Mn6OF11 (space group Cm) was studied in r2SCAN+U, where its nearest-neighbour Mn–O distance equals 1.81 Å and its nearest-neighbour Mn–F distance equals 2.01 Å.
a (010)-oriented Na3Mn2SbO6 surface (space group C2/m) (NaMn-terminated, with 2 O beneath) was studied in r2SCAN+U, where its surface formation energy equals 0.9 J/m².
Within r²SCAN, Pd5As (space group C2/m) is found to have an Im ε_inter at ħω = 0.5 eV of 97, an Im ε_inter at ħω = 0.75 eV of 71, an Im ε_inter at ħω = 1 eV of 52, an Im ε_inter at ħω = 1.25 eV of 39, an Im ε_inter at ħω = 1.5 eV of 32 and an Im ε_inter at ħω = 2 eV of 20.
C14H15ClN2O2S (space group P-1) was studied in r2SCAN+rVV10, where its nearest-neighbour C–Cl distance equals 1.74 Å.
Within r2SCAN+rVV10, InZr4Se8 (space group R-3m) is found to have a shear elastic modulus of 23.1 GPa, a Young's modulus of elasticity of 51.6 GPa, a Poisson's ratio (μ) of 0.12, a density ρ of 5.15 g/cm3, a K of 16.1 GPa and a universal anisotropy of 3.0.
Zn2Sc2S2Se3 (space group P-3m1) was studied in LDA, where its cell volume per atom equals 22 Å^3/atom.
Within r²SCAN, Hf2AuP (space group R-3m) is found to have a nearest-neighbour Hf–P distance of 2.55 Å and a nearest-neighbour Hf–Au distance of 2.87 Å.
Sc4MgPd3 (space group P4/mmm) was studied in r²SCAN, where its real part of the dielectric constant at a wavelength of 633 nm equals -2.4 and its Im(ε) at 633 nm equals 7.4.